First-principles data

Ag2HgSnTeS3 [Cm, No. 8] | r²SCAN + SOC (remark: The undoped crystal's own electrons and holes change the coefficient by 10 μV/K or more up to 10¹⁹ per cm³ at 300 K, up to 10²⁰ at 600 K and up to 10²⁰ at 900 K, and the second set's often at heavier doping and lower temperature too. Those values, of which some even have their sign reversed, hang on the gap, and on giving electrons and holes the same relaxation time. r2SCAN usually makes a gap too narrow. HSE06 gives these bands a gap of 0.66 eV) | σ_3/τ (undoped, 300 K): 0.12 ×10¹⁸ per Ω m s | σ_3/τ (undoped, 600 K): 0.89 ×10¹⁸ per Ω m s | σ_3/τ (undoped, 900 K): 2.1 ×10¹⁸ per Ω m s
AuSeO3 [P-1, No. 2] | r²SCAN + SOC (remark: The undoped crystal's own electrons and holes change the coefficient by 10 μV/K or more up to 10¹⁸ per cm³ at 900 K, and the second set's often at heavier doping and lower temperature too. Those values hang on the gap, and on giving electrons and holes the same relaxation time. r2SCAN usually makes a gap too narrow. HSE06 gives these bands a gap of 2.17 eV) | relaxation-time-normalized electrical conductivity of the undoped crystal along its most conductive axis at 600 K: 9.4e-05 ×10¹⁸ per Ω m s | relaxation-time-normalized electrical conductivity of the undoped crystal along its most conductive axis at 900 K: 0.0076 ×10¹⁸ per Ω m s | undoped electrical conductivity normalised by relaxation time τ (second principal axis, 600 K): 5.2e-05 ×10¹⁸ per Ω m s | undoped electrical conductivity normalised by relaxation time τ (second principal axis, 900 K): 0.0041 ×10¹⁸ per Ω m s | σ_3/τ (undoped, 600 K): 3.8e-05 ×10¹⁸ per Ω m s | σ_3/τ (undoped, 900 K): 0.0030 ×10¹⁸ per Ω m s